First-principles data

| formula | space group | case | theory | cell volume per atom [Å³ per atom] |
|---|---|---|---|---|
| Hf2MoPt | P4/mmm | - | TM | 17.7 |
| Gd0.25Y0.75VO4 | I41/amd | random alloy | r2SCAN | 13.4 |